* InBNSb (R3m), (11-20) surface, 9.0 Å film: PBE WF 4.4 eV
* BiSn, (100) film, approximately 9 Å thick, with Pb on the outermost Sn sites: PBEsol WF 4.1 eV
* AlMo<sub>2</sub>N<sub>4</sub>W (Cm, #8), (010) surface plane, 7.7 Å thick film: r2SCAN+SOC WF 4.0 eV
* TaPtAl2 (Pmc21), (010) surface, 11.3 Å film: PBEsol WF 4.1 eV